- half-Heusler TaRuSb: LAK unit cell volume 241.0 Å³, number of formula units Z 4
- In2(CO3)3 (space group R32): r2SCAN unit cell volume (hexagonal axes) 488.0 Å³, number of atoms in the cell 42
- Se2S (space group C2): r²SCAN+rVV10 unit cell volume (Z = 2) 156.5 Å³
- Ga2ScAlO6 (space group R3): PBEsol unit cell volume (hexagonal axes) 295.6 Å³, number of atoms in the cell 30